First-principles data

When MgGaSi (Pnma) is calculated with r²SCAN, the real part of the relative permittivity at 633 nm is -8.1 and the dielectric loss factor ε″ at 633 nm wavelength is 28.
We ran HSE06 on the (101) KSrPO4 surface (Pnma, orthorhombic) (terminated by 2 O, with K beneath, from the bulk band edges) and found that its E_vac − E_CBM is -0.52 eV.
We ran HSE06 on interstitial Ca in amorphous Si3N4 (mean over sites) (remark: this method missed its lab check in oxides; a learned potential made the glass; only 1 of 6 sites gave a value) and found that its Et − EV, vertical transition +1 → +2 is -0.03 eV, its +1 → +2 charge transition level below the conduction band bottom, atoms fixed in the relaxed structure of charge state +1 is 3.95 eV, its Et − EV, vertical transition +1 → 0 is 3.00 eV and its +1 → 0 charge transition level below the conduction band bottom, atoms fixed in the relaxed structure of charge state +1 is 0.91 eV.
When La2Ir3Al5 (Ibam, orthorhombic) is calculated with r²SCAN, the L* is 72, the CIE 1976 a* coordinate is 3, the b* coordinate in CIELAB colour space is 1 and the C* is 3.